Computed values

When NiGaAtO6 (space group P-31c) is calculated with HSE06 hybrid DFT, the magnitude of the largest Ni magnetic moment within atomic spheres is 1.75 Bohr magnetons.
We ran HSE06 hybrid DFT on Ba₂YTiO₆ (space group Fm3̄m) and found that its magnitude of the largest O magnetic moment within atomic spheres is 0.18 Bohr magnetons.